| crystal | space group | case | theory | remark | energy relative to the P1 order with 75% unlike pairs [meV/atom] |
|---|---|---|---|---|---|
| Cs4Se2TeS3 | No. 1 | ordered P1 structure with 25% unlike-atom pairs | PET-MAD-S 1.6 (machine-learned potential) | doubtful: a label or description may not fit the structure that was computed | -0.233 |